DFT results

ordered Mg₀.₂Zn₀.₈Cu (P4/mmm, no. 123) | DFT-r2SCAN | absorption of a small sphere in water (400 to 700 nm) 24 μm²/μm³ | absorption of a small sphere in water (700 to 1350 nm) 0.61 μm²/μm³